Computed values

Ca2Ag3Al2 in C2/m
functional: r2SCAN meta-GGA
permittivity at 633 nm (ε1): -8.5
permittivity at 633 nm (ε2): 11